First-principles data

r2SCAN predicts that CoPt4 [R-3m] has a field gradient's asymmetry (Co) of 0.00.

r²SCAN+rVV10 gives Mn2PdTe4 [Fd-3m] a field gradient's asymmetry (Te) of 0.00.